Simulation summary

| crystal | symmetry | functional | width of the clear window above the lowest plasmon [eV] | width of the hyperbolic range of photon energy [eV] | chroma C* | lightness L* | redness a* | yellowness b* |
|---|---|---|---|---|---|---|---|---|
| Ti4N5 | I4/m | r2SCAN meta-GGA | 0.00 | 0.00 | 6 | 69 | -2 | 6 |
| KMgSbTe | P4/nmm, No. 129 | r2SCAN meta-GGA | 0.85 | 2.47 | 25 | 83 | -7 | 24 |